First-principles data

crystal; space group; case; theory; remark; result; measured
NiZr2S4; Cm; -; r2SCAN meta-GGA; -; "mean vibrational wavenumber of the Ni sublattice 169 cm-1; mean vibrational wavenumber of the Zr sublattice 161 cm-1; mean vibrational wavenumber of the S sublattice 273 cm-1"; -
Cd2TaAlB8; P6/mmm; on the lattice of Mg2TaAlB8; MS0; -; electronic DOS in a window of about ±0.4 eV centered on the Fermi energy 0.155 states/eV per atom; -
HfNiAu; I4mm; -; r2SCAN meta-GGA; -; "Hf-site field-gradient asymmetry parameter 0.00; main component Vzz of the EFG tensor at Ni -3.37 ×10²¹ V/m²; Ni-site field-gradient asymmetry parameter 0.00"; -
RbNiPdF6; C2; -; r2SCAN+U; -; "300 K effective density of valence-band states NV 1.1e+21 cm⁻³; spacing between the uppermost valence band and the next one of like spin 1.02 eV; absolute energy difference between the majority- and minority-spin VBMs 0.88 eV"; -
ZnIn2Se4 (zinc indium selenide); P-42m; -1% biaxial strain in the (001) plane; r2SCAN meta-GGA; -; lowest optical-branch frequency at the BZ center (negative for an imaginary mode) 55.48 cm-1; -
Sr3Pd8In; R3m; -; r2SCAN meta-GGA; -; mean atomic volume 19.5 A^3/atom; -
AlB2-type NbB2; P6/mmm; +3.6% biaxial strain in the (10-10) plane; GGA-PBEsol; -; "electronic DOS in a window of about ±0.2 eV centered on the Fermi energy 0.377 states/eV per atom; mean Fermi velocity ⟨vF⟩ 7.611 10⁵ m/s; ΔE vs. the undeformed cell 44.04 meV/atom; average in-plane stress (tensile positive) 20.42 GPa"; -
Li4GaF7; P-1; -; r2SCAN+rVV10; -; mean atomic volume 9.9 A^3/atom; -
V10InGa; C2/m; -; r2SCAN+D3(BJ); -; mean atomic volume 13.7 A^3/atom; -
Cd2Sn2SbP3; C2; point defect Sb_P, site 4c at 0.25 0.27 0.74, in the growth that favours it most; r2SCAN+rVV10 with HSE06 band edges; -; defect formation energy at mid-gap 0.09 eV; -
La2CoSn; R3m; -; r2SCAN meta-GGA; -; "electronic DOS in a window of about ±0.2 eV centered on the Fermi energy 0.899 states/eV per atom; mean Fermi velocity ⟨vF⟩ 2.344 10⁵ m/s"; -
Cu2AlBS4; I-4; +1.6% biaxial strain in the (001) plane, other dimensions held; GGA-PBEsol; -; computed direct gap Eg,dir 1.784 eV; -
MgZnSn2As4; I-4; -; HSE06 hybrid DFT; -; mean atomic volume 26.5 A^3/atom; -
Rb3K3PuI8; R-3m; -; r2SCAN+U; -; mean atomic volume 50.1 A^3/atom; -
Co2Ni4Si3; Pnma; -; r2SCAN meta-GGA; -; "crystallographic density Dx 7.65 g/cm³; energy above the lowest-energy combination of other phases 10 meV/atom; atomisation energy per atom 5.12 eV/atom; D(EF) 0.43 per eV per atom"; -
antiferroelectric lead zirconate; -; point defect Al_Zr, in the growth that favours it most; r2SCAN with HSE06 band edges; -; defect formation energy at mid-gap 0.31 eV; -
Sr2ZnInO5; Cmc21; -; r2SCAN shifted to the HSE06 gap; -; "computed absorption onset relative to the band gap 0.01 eV; lowest photon energy with direct absorption coefficient α_dir ≥ 10 μm⁻¹ 1.91 eV; direct contribution to the absorption coefficient at 589 nm 14 per μm; photovoltaic efficiency limit of a 0.5 μm film from direct optical transitions 28.6 %"; -
AgSbSe2F6; C2/c; -; r2SCAN meta-GGA; -; static εr 6.6; -
NbPd2Al3; P4/mmm; vanadium substituting for Nb, 1 in 4; DFT-LDA; doubtful: it includes the strain energy of another functional's geometry; substitutional energy 0.42 eV; -
LiBaH3; Pm-3m; -; r2SCAN meta-GGA; -; "energy above the hull (EAH) 0.0 meV/atom; atomisation energy per atom 2.75 eV/atom; crystallographic density Dx 3.82 g/cm³"; density 3.756 g/cm³ (perovskite, X-ray powder diffraction)
TaCo5; Cmmm; -; r2SCAN meta-GGA; -; "N_5d(EF) of Ta in states/(eV·Ta atom) 0.28; N_3d(EF) of Co in states/(eV·Co atom) 0.57"; -
TiMn2B4; Immm; (001) surface; r2SCAN meta-GGA; -; work function φ 3.70 eV; -
3C-silicon carbide; -; As interstitial migration, q = +1, unpaired electrons: 2; r2SCAN meta-GGA; "If the spin changes on the way, to 0 unpaired electrons, the barrier in r2SCAN could be as low as 3.18 eV; If the spin changes on the way, to 0 unpaired electrons, the barrier in HSE06 could be as low as 3.10 eV; this method missed its lab check"; 3D migration barrier 3.36 eV; -
spinel cadmium indate; Fd-3m; at 600 K; r2SCAN meta-GGA; -; "upper cut-off frequency enclosing 50% of the integrated spectral thermal conductivity κ(ω) 43 cm-1; upper cut-off frequency enclosing 90% of the integrated spectral thermal conductivity κ(ω) 141 cm-1"; -